{"formula": "bilayer with HfSe2 on top of HfSSe", "xc": "HSE06 with r2SCAN's spin-orbit shift", "computed E_g(HfSSe) [eV]": 1.41, "computed E_g(HfSe2) [eV]": 1.13}
{"formula": "Ca(OH)2 on InSe", "xc": "HSE06 with r2SCAN's spin-orbit shift", "computed E_g(InSe) [eV]": 2.39, "computed E_g(Ca(OH)2) [eV]": 5.13}
{"formula": "bilayer with Mo0.5W0.5S2 on top of InSe", "xc": "HSE06 with r2SCAN's spin-orbit shift", "computed E_g(InSe) [eV]": 2.39, "computed E_g(Mo0.5W0.5S2) [eV]": 2.05}